{"compound": "K2Cd(SeCN)4·2H2O", "space_group": "C2/c", "method": "r2SCAN + spin-orbit coupling", "valence spin splitting [meV]": 0.00, "valence spin splitting coefficient α [eV Å]": 0.00, "conduction spin splitting [meV]": 0.00, "conduction spin splitting coefficient α [eV Å]": 0.00}
{"compound": "CdBeS2", "space_group": "#115", "method": "r2SCAN + spin-orbit coupling", "valence spin splitting [meV]": 0.00, "conduction spin splitting [meV]": 0.00}
{"compound": "LaCdB5O10", "space_group": "#14", "method": "r2SCAN + spin-orbit coupling", "valence spin splitting [meV]": 0.00, "valence spin splitting coefficient α [eV Å]": 0.00, "conduction spin splitting [meV]": 0.00, "conduction spin splitting coefficient α [eV Å]": 0.00}
{"compound": "AsSeS", "space_group": "#12", "method": "r2SCAN + spin-orbit coupling", "valence spin splitting [meV]": 0.00, "valence spin splitting coefficient α [eV Å]": 0.00, "conduction spin splitting [meV]": 0.00, "conduction spin splitting coefficient α [eV Å]": 0.00}
{"compound": "LaI3", "space_group": "Cmcm", "method": "r2SCAN + spin-orbit coupling", "valence spin splitting [meV]": 0.00, "valence spin splitting coefficient α [eV Å]": 0.00, "conduction spin splitting [meV]": 0.00, "conduction spin splitting coefficient α [eV Å]": 0.00}
{"compound": "Tl8HfMo6O24", "space_group": "#12", "method": "r2SCAN + spin-orbit coupling", "valence spin splitting [meV]": 0.00, "valence spin splitting coefficient α [eV Å]": 0.00, "conduction spin splitting [meV]": 0.00, "conduction spin splitting coefficient α [eV Å]": 0.00}
{"compound": "Ca2CuP", "space_group": "#11", "method": "r2SCAN + spin-orbit coupling", "valence spin splitting [meV]": 0.00, "valence spin splitting coefficient α [eV Å]": 0.00, "conduction spin splitting [meV]": 0.00, "conduction spin splitting coefficient α [eV Å]": 0.00}
{"compound": "C22H28N2O6", "space_group": "#2", "method": "r2SCAN + spin-orbit coupling", "valence spin splitting [meV]": 0.00, "valence spin splitting coefficient α [eV Å]": 0.00, "conduction spin splitting [meV]": 0.00, "conduction spin splitting coefficient α [eV Å]": 0.00}
{"compound": "Ta3N5", "space_group": "Cmcm", "method": "r2SCAN + spin-orbit coupling", "valence spin splitting [meV]": 0.00, "valence spin splitting coefficient α [eV Å]": 0.00, "conduction spin splitting [meV]": 0.00, "conduction spin splitting coefficient α [eV Å]": 0.00}
{"compound": "RbUO3F", "space_group": "P21/m", "method": "r2SCAN + spin-orbit coupling", "valence spin splitting [meV]": 0.00, "valence spin splitting coefficient α [eV Å]": 0.00, "conduction spin splitting [meV]": 0.00, "conduction spin splitting coefficient α [eV Å]": 0.00}
{"compound": "PaOSeI", "space_group": "R3m", "method": "r2SCAN + spin-orbit coupling", "valence spin splitting [meV]": 0.00, "valence spin splitting coefficient α [eV Å]": 0.06, "conduction spin splitting [meV]": 200}
{"compound": "Na2TlYF8", "space_group": "Pmmm", "method": "r2SCAN + spin-orbit coupling", "valence spin splitting [meV]": 0.00, "valence spin splitting coefficient α [eV Å]": 0.00, "conduction spin splitting [meV]": 0.00, "conduction spin splitting coefficient α [eV Å]": 0.00}
{"compound": "Ba4PNI2", "space_group": "P2/m", "method": "r2SCAN + spin-orbit coupling", "valence spin splitting [meV]": 0.00, "valence spin splitting coefficient α [eV Å]": 0.00, "conduction spin splitting [meV]": 0.00, "conduction spin splitting coefficient α [eV Å]": 0.00}
{"compound": "PON3H6", "space_group": "#14", "method": "r2SCAN + spin-orbit coupling", "valence spin splitting [meV]": 0.00, "valence spin splitting coefficient α [eV Å]": 0.00, "conduction spin splitting [meV]": 0.00, "conduction spin splitting coefficient α [eV Å]": 0.00}
{"compound": "V2CoIrGe2", "space_group": "#6", "method": "r2SCAN + spin-orbit coupling", "valence spin splitting [meV]": 0.00, "conduction spin splitting [meV]": 0.00}
{"compound": "Rb2Na4P6O18·6H2O", "space_group": "P-1", "method": "r2SCAN + spin-orbit coupling", "valence spin splitting [meV]": 0.00, "valence spin splitting coefficient α [eV Å]": 0.00, "conduction spin splitting [meV]": 0.00, "conduction spin splitting coefficient α [eV Å]": 0.00}